Calculated properties

DFT-r2SCAN gives LaYSc8Ga2N12 (space group C2/m) a volume of the unit cell (Z = 2) of 582.0 Å³.

DFT-PBEsol predicts that Ti3Zr2C2N3 (space group C2/m) has a volume of the unit cell (Z = 2) of 213.2 Å³.